DFT results

compound; space group; method; remark; magnetic moment per formula unit [μB]
Co₂Ir; P6̄m2; optB88-vdW; not the ground state; 3.27